First-principles data

[r2SCAN] Ga2 Hf3 Zn2 in Immm, No. 71: states at Fermi level with spin-orbit coupling = 0.50 per eV per atom
[r2SCAN] Au1 Zn3 Zr3 in Imm2, No. 44: states at Fermi level with spin-orbit coupling = 0.64 per eV per atom
[r2SCAN] Au1 Ba3 In2 in C2/c, No. 15: states at Fermi level with spin-orbit coupling = 0.64 per eV per atom
[r2SCAN] Pd8 Ta1 Ti2 in C2/m, No. 12: states at Fermi level with spin-orbit coupling = 0.47 per eV per atom
[r2SCAN] Au2 Cs5 Pt1 in Pbam, No. 55: states at Fermi level with spin-orbit coupling = 0.62 per eV per atom